Calculated properties

According to r²SCAN, Ru₂TiMoSi₄ in Pm, monoclinic has a unit-cell volume (Z = 1) of 109.6 Å³.
At the vdW-DF3-opt2 level, AuCl₃ (gold trichloride) in P2₁/c, monoclinic shows a unit-cell volume (Z = 4) of 411.2 Å³.
At the r2SCAN+rVV10 level, Sc₅GaTe₄ in I4/m, tetragonal shows a unit-cell volume of 489.4 Å³ and a number of formula units Z of 2.
At the r²SCAN level, BaAlIn₃ in I4mm, tetragonal shows a unit-cell volume of 283.4 Å³ and a number of atoms in the cell of 10.
At the MACE-MPA-0 (machine-learned potential) level, Ti₄ZnCd in Pmmn, orthorhombic shows a unit-cell volume of 207.0 Å³ and a number of formula units Z of 2.
At the r²SCAN level, NaRaP in P6₃/mmc, hexagonal shows a unit-cell volume of 184.0 Å³ and a number of formula units Z of 2.
At the r²SCAN level, Na₂Ag₂Br₃Cl in P4/mmm, tetragonal shows a unit-cell volume of 193.4 Å³ and a number of formula units Z of 1.
At the OFR2 level, NbSi₃C₂Ge₂ in P4̄m2, tetragonal shows a unit-cell volume (Z = 1) of 116.6 Å³.
According to r²SCAN, YRh2 in Fd-3m has a unit-cell volume of 421.7 Å³ and a number of atoms in the cell of 24.
At the optB86b-vdW level, YHF in F-43m shows a unit-cell volume (12 atoms) of 155.9 Å³.
According to r2SCAN+D3, NbS₂Cl₂ in C2/m, monoclinic has a unit-cell volume (20 atoms) of 432.4 Å³ and a volume per atom of 21.62 Å³.
According to r2SCAN+rVV10, K₃TlTe₂ in Ibam, orthorhombic has a unit-cell volume (24 atoms) of 937.4 Å³.
At the r2SCAN+rVV10 level, Hg₃Zn₂Te₅ in Imm2, orthorhombic shows a unit-cell volume of 637.4 Å³ and a number of formula units Z of 2.
According to r²SCAN, CuTiN₂ in P6₃/mmc, hexagonal has a unit-cell volume (Z = 2) of 92.00 Å³.
According to r2SCAN+rVV10, Y₂HfS₅ in Pnma, orthorhombic has a unit-cell volume of 640.6 Å³, a number of formula units Z of 4 and a volume per atom of 20.02 Å³.
At the r2SCAN+rVV10 level, HgSiSe₂ in I4/mcm, tetragonal shows a unit-cell volume of 457.6 Å³, a number of formula units Z of 4 and a volume per atom of 28.60 Å³.
At the GGA-PBEsol level, cubic Laves phase LaIr₂ shows a unit-cell volume of 446.0 Å³, a number of atoms in the cell of 24 and a volume per atom of 18.58 Å³.
At the r²SCAN level, CsRbO2Cl in Cm shows a unit-cell volume of 293.5 Å³ and a number of atoms in the cell of 10.
According to GGA-PBEsol, CsTlTiF₆ in P3m1, trigonal has a unit-cell volume (Z = 1) of 159.8 Å³ and a volume per atom of 17.75 Å³.
At the r2SCAN+rVV10 level, SnSi₂Se₆ in C2/c, monoclinic shows a unit-cell volume (36 atoms) of 976.0 Å³ and a volume per atom of 27.11 Å³.
According to PET-OMAD-S (machine-learned potential), YAl₂GaN₄ in Pmm2, orthorhombic has a unit-cell volume (Z = 1) of 98.16 Å³.
According to r²SCAN, Zn₄ZrSnSiGeN₈ in P1, triclinic has a unit-cell volume (16 atoms) of 194.6 Å³.
According to r2SCANh, CuHg2AlSe4 in I-4 has a unit-cell volume of 401.3 Å³ and a number of formula units Z of 2.
According to r2SCAN+U, FeZrF6 in P-1 has a unit-cell volume (8 atoms) of 124.3 Å³.
At the HSE level, MnNi₂Al₃ in P4/mmm, tetragonal (remark: doubtful) shows a unit-cell volume of 76.97 Å³ and a number of formula units Z of 1.
According to r2SCAN+rVV10, CsTlO₂ in I4̄2d, tetragonal has a unit-cell volume (16 atoms) of 340.2 Å³.
According to PET-OMat-S (machine-learned potential), Sc₂TaNbN₄ in P6̄m2, hexagonal has a unit-cell volume of 87.53 Å³ and a number of formula units Z of 1.
According to r²SCAN, Li₃Nb₆O₁₁ in P3̄m1, trigonal has a unit-cell volume (Z = 1) of 232.8 Å³.
At the r²SCAN level, KAl(SeO4)2 in P-3 shows a unit-cell volume (12 atoms) of 169.7 Å³ and a volume per atom of 14.14 Å³.
At the PET-OMat-S (machine-learned potential) level, Ta₂NbN₃ in P6̄2m, hexagonal shows a unit-cell volume of 69.53 Å³ and a number of formula units Z of 1.
At the r²SCAN level, NaLi₂TaSi₄O₁₂ in C2, monoclinic shows a unit-cell volume (40 atoms) of 453.2 Å³.
At the GGA-PBE level, PbSi₂Ge₃ in P3m1, trigonal shows a unit-cell volume of 152.1 Å³ and a number of formula units Z of 1.